Cd2HgMgS4 in #121, mercury-site lithium (LiHg) | r2SCAN+rVV10 with HSE06 band edges (remark: further charges may be stable) | FWHM at 300 K of the luminescence from electron capture by a centre of charge 0 0.48 eV
Ba10(O2)(PO4)6 in P-1 | r2SCAN | calculated minimum direct band gap 3.30 eV
Ta4Ir4Rb3CsO24 in #149 | r2SCAN | mean atomic volume 17.1 Å³ per atom
Sn2Pd4Sr3 in #12 | r2SCAN | hyperbolic bandwidth 0.53 eV | average interband ε₂ between 800 and 2500 nm 25
Sn2AuNi3 in #191, P6/mmm ordering, 33% unlike pairs | PBEsol | mean atomic volume 16.2 Å³ per atom
Fe2Zr2Ge2C in #12 | r2SCAN (remark: metallic, and in good metals electrons carry most of the heat) | bulk/shear modulus ratio 1.77 | longitudinal sound velocity 6.12 km/s | transverse sound velocity 3.48 km/s | mean sound velocity vm 3.87 km/s | TD 469 K | theoretical minimum κL 1.2 W m-1 K-1
(01-12)-oriented LiSbF6 surface in #148, top layer F, then 2 F | r2SCAN | Δz of surface F (positive away from the slab center) 0.09 Å
P-3m1 PtS2(0001) on P21/m V2O5(001) | r2SCAN+rVV10 | work of separation (WoS) 0.274 J m⁻² | d_min (film–substrate) 3.00 Å | interface dipole potential -1.54 eV
SnGaSb in #164, -1.5% strain applied along the [1-100] axis | MACE-MPA-0 (machine-learned potential) | frequency of the lowest Γ-point optical mode (negative values denote imaginary frequencies) 11.13 cm⁻¹
Y3SbO7 in P-1, at 600 K | r2SCAN | lattice thermal conductivity along the a axis within a single 100 nm grain 2.0 W m-1 K-1 | κL along b in a single 100 nm grain 1.9 W m-1 K-1 | phonon thermal conductivity in the c direction inside one 100 nm grain 2.3 W m-1 K-1
Ga2ScO4 in #12, temperature: 300 | Boltzmann equation in PET-MAD, on a structure that the potential relaxed and DFT didn't | direction-averaged lattice thermal conductivity at 300 K from the phonon BTE with a machine-learning interatomic potential 16.78 W m-1 K-1 | κph at 300 K along the most thermally conductive direction, from the BTE using a machine learning potential (MLP) 31.14 W m-1 K-1 | smallest eigenvalue of κ_lat (ML potential, phonon BTE, T = 300 K) 8.30 W m-1 K-1 | ratio of maximum to minimum directional lattice thermal conductivity at 300 K from the Boltzmann transport equation with a machine learning interatomic potential 3.75 | mean phonon thermal conductivity κph at 300 K for isotopically pure material (Boltzmann transport, machine-learned force field) 16.96 W m-1 K-1 | mean ratio of phonon linewidth to phonon frequency at 300 K from the Boltzmann equation with MLIP force constants 1.16 %
1T-PtS2, conduction-band electrons | HSE06 + spin-orbit coupling | thermoelectric power (TEP) at 900 K with doping of 1e+18 per cubic centimetre -757 μV K⁻¹ | thermoelectric power (TEP) at 900 K with doping of 1e+19 per cubic centimetre -568 μV K⁻¹ | thermoelectric power (TEP) at 900 K with doping of 1e+20 per cubic centimetre -373 μV K⁻¹ | thermoelectric power (TEP) at 900 K with doping of 1e+21 per cubic centimetre -194 μV K⁻¹